Computed values

r2SCAN+rVV10 gives Cu$_{2}$PaS$_{6}$Tl$_{3}$ in C2/m a nearest neighbours (Cu–S) of 2.29 Å, a nearest neighbours (Pa–S) of 2.59 Å and a nearest neighbours (Tl–S) of 2.76 Å.
DFT-r2SCAN gives ZrVO4F in C2/m an energy above hull of 0.0 meV/atom, a cohesive energy of 6.42 eV/atom and a density of 3.97 g/cm³.
r2SCAN+rVV10 gives BeIn2Te4 in I-4 a formation energy of -0.44 eV per atom.
r2SCAN+U predicts that CrGeMnO$_{6}$ in P4$_{2}$nm has a mean electron effective mass of 21.00 electron masses.
HSEsol predicts that BPd$_{2}$ (010) in Pnnm (d$_{slab}$ = 10.2 Å) has a density of states within about 0.2 eV of the Fermi level of 0.208 states/eV per atom.
r2SCAN+rVV10 predicts that CsPuTe$_{2}$ in R$\bar{3}$m has an energy above hull of 0.0 meV/atom, a cohesive energy of 3.84 eV/atom, a density of 6.42 g/cm³ and a formation energy with spin-orbit coupling of -1.443 eV/atom.
DFT-r2SCAN predicts that a-Hf$_{0.85}$Mg$_{0.1}$Al$_{0.05}$O$_{1.88}$ (remark: a learned potential made the glass) has a static dielectric constant of 18.776.
DFT-HSE06 predicts that a neutral In vacancy in Sc3Pt4In in R-3m (32-atom cell) has a density of states within about 0.4 eV of the Fermi level of 0.423 states/eV per atom.
DFT-r2SCAN predicts that GaH$_{3}$Rb in Imm2 has a quadrupole coupling size (Ga) of 18.5 MHz and a highest NQR line (Ga) of 9.26 MHz.
DFT-r2SCAN gives Ca$_{5}$N$_{2}$Sn$_{3}$Sr$_{2}$ in Cmmm a shear modulus of 36.4 GPa, a Young's modulus of 86.6 GPa, a Poisson ratio of 0.19, a density of 4.11 g/cm³, a hydrostatic bulk modulus of 45.9 GPa and a universal anisotropy index of 0.23.
DFT-r2SCAN gives Cu$_{6}$F$_{11}$MgO in P1 a computed whole band gap of the insulating spin of 3.24 eV.
DFT-r2SCAN predicts that GeSiY in Cmcm has a bulk modulus of 83 GPa.
r2SCAN+U+rVV10 predicts that TlTi2Br6 in C2/m has a sizes of spin moments (with spin-orbit coupling, Ti) of 1.26 μB and a net spin moment (with spin-orbit coupling) of 3.00 μB per formula unit.
DFT-r2SCAN predicts that As$_{2}$InLaO$_{8}$ in I$\bar{4}$ has a mean phonon frequency (La) of 149 cm-1, a mean phonon frequency (In) of 123 cm-1, a mean phonon frequency (As) of 322 cm-1 and a mean phonon frequency (O) of 456 cm-1.
PBEsol+D3(BJ) predicts that Mg$_{6}$O$_{8}$Pb in Fm$\bar{3}$m (remark: doubtful) has a hole mass (harmonic mean over directions) of 1.382 m_e.
DFT-HSE06 predicts that C$_{2}$H$_{8}$Cl$_{2}$CuN$_{4}$ (001) in C2/c (outermost layer NCl, subsurface Cu, from the bulk band edges) has a surface ionization energy of 7.23 eV.
r2SCAN + SOC predicts that holes in Au$_{2}$HfTe$_{3}$ in C2/m (remark: The undoped crystal's own electrons and holes change the coefficient by 10 μV/K or more up to 10¹⁹ per cm³ at 600 K and up to 10²⁰ at 900 K, and the second set's often at heavier doping and lower temperature too. Those values, of which some even have their sign reversed, hang on the gap, and on giving electrons and holes the same relaxation time. r2SCAN usually makes a gap too narrow. HSE06 gives these bands a gap of 0.71 eV) has a Seebeck coefficient at 300 K (doping 1e+18 per cm³) of 519 μV/K, a Seebeck coefficient at 300 K (doping 1e+19 per cm³) of 325 μV/K, a Seebeck coefficient at 300 K (doping 1e+20 per cm³) of 152 μV/K and a Seebeck coefficient at 300 K (doping 1e+21 per cm³) of 46 μV/K.
r2SCAN+rVV10 gives CuTi4Se8 in F-43m a bulk modulus of 63 GPa.
DFT-r2SCAN predicts that CrO$_{4}$Pd in I4$_{1}$md has a net magnetic moment of 0.33 μB per atom.
DFT-r2SCAN gives NiCu2 in Cmcm a plasma frequency of 5.07 eV, a rms Fermi velocity of 5.43 ×10⁵ m/s, a resistivity times mean free path of 10.7 ×10⁻¹⁶ Ω m², a lowest plasma frequency of 3.80 eV, a highest plasma frequency of 5.61 eV and a resistivity times mean free path along best axis of 9.11 ×10⁻¹⁶ Ω m².
DFT-r2SCAN predicts that AuLaMgZn in F$\bar{4}$3m has a shear modulus of 16.9 GPa, a Young's modulus of 46.8 GPa, a Poisson ratio of 0.38, a density of 7.86 g/cm³, a hydrostatic bulk modulus of 67.0 GPa and a universal anisotropy index of 0.19.
DFT-HSE06 gives AsCsMg$_{4}$P$_{2}$ in P4/mmm a computed smallest direct gap of 2.123 eV.
DFT-HSE06 predicts that the complex formed by an interstitial F atom and a S substitutional in germanium-I (remark: shallow levels aren't counted) has a highest stable charge of 1 e and a lowest stable charge of -1 e.
HSE06 + SOC gives Si0.53125Ge0.46875/Ge on Si0.21875Ge0.78125(001) an electron barrier from the first layer into the second of 0.333 eV, a hole barrier from the first layer into the second of -0.415 eV, a computed first layer's gap of 0.790 eV and a computed second layer's gap of 0.708 eV.
r2SCAN+U gives CoMnO$_{2}$ in I$\bar{4}$2d a shear modulus of 31 GPa and a Young's modulus of 86 GPa.
DFT-r2SCAN predicts that Pd$_{2}$Rh$_{2}$Ti$_{3}$ in C2/m has a plasma frequency of 2.79 eV, a rms Fermi velocity of 2.38 ×10⁵ m/s, a resistivity times mean free path of 17.0 ×10⁻¹⁶ Ω m², a lowest plasma frequency of 2.52 eV, a highest plasma frequency of 3.13 eV and a resistivity times mean free path along best axis of 13.8 ×10⁻¹⁶ Ω m².
DFT-HSE06 predicts that CaP$_{2}$Si in I$\bar{4}$2d has a computed band gap of 2.06 eV.
DFT-r2SCAN predicts that LuCu6O8I in Fm-3m has an electrons per atom (filled shells, Lu 5d) of 1.1, a band centre from the Fermi level (filled shells, Lu 5d) of -4.79 eV, an electrons per atom (filled shells, Lu 4f) of 14, a band centre from the Fermi level (filled shells, Lu 4f) of -2.64 eV, an electrons per atom (filled shells, Cu 3d) of 9.2 and a band centre from the Fermi level (filled shells, Cu 3d) of -3.14 eV.
DFT-r2SCAN predicts that HfSn$_{2}$Zr$_{3}$ in P$\bar{4}$m2 (remark: metallic, and in good metals electrons carry most of the heat) has a bulk over shear modulus of 2.84, a longitudinal sound speed of 4.35 km/s, a transverse sound speed of 2.13 km/s, a mean sound speed of 2.39 km/s, a Debye temperature of 251 K and a minimum lattice thermal conductivity of 0.59 W/(m K).
DFT-PBEsol gives CuTa$_{5}$ in Cmmm a lowest optical phonon at the zone centre (negative if imaginary) of 85.67 cm⁻¹.
G0W0 from HSE06 gives N$_{2}$TeTh$_{2}$ in I4/mmm a least direct gap by G0W0 from HSE06 of 2.75 eV and an excess of the least direct gap over the band gap by G0W0 from HSE06 of 0.17 eV.
r2SCAN+rVV10 gives CdMg$_{4}$Te$_{5}$ (10$\bar{1}$0) in P3m1 (outermost layer Mg$_{3}$Cd$_{2}$Te$_{5}$, subsurface Mg$_{5}$Te$_{5}$, from the bulk band edges) a surface ionization energy of 5.86 eV.